ordered Bi2Te1.5Se1.5 in R3m, No. 160 / r2SCAN+rVV10 / bulk modulus: 31 GPa